First-principles data

Rb2TaTe6Ti (No. 13) was studied in DFT-PBEsol, where its unit cell volume (Z = 2) equals 646.8 Å³ and its volume per atom equals 32.34 Å³.

Within DFT-r2SCAN, Ti6GaSbH2 (P4/mmm) is found to have a volume of the conventional unit cell (10 atoms) of 137.4 Å³ and a volume per atom of 13.74 Å³.

Cl4CrRb2 (No. 139) was studied in r2SCAN+rVV10, where its conventional cell volume (Z = 2) equals 447.6 Å³.

Sn4S4Se3Te (P3m1) was studied in PBE+D3(BJ), where its volume of the unit cell equals 295.2 Å³ and its number of formula units Z equals 1.